Calculated properties

SrTa2N4 (P21) | HSE06, of the electrons alone, at long wavelengths | refr. index: 2.285 | double refraction: 0.057
fluorite CdF2 | DFT (LDA) (remark: of the electrons alone, at long wavelengths) | refr. index: 1.71 | double refraction: 0.000 [measured: refractive index 1.56 (at 589 nm, 298 K)]